[PET-OMat-S+D3(BJ) (machine-learned potential)] body-centered cubic Ar: cell volume V (2 atoms) = 79.83 Å³, volume per atom = 39.91 Å³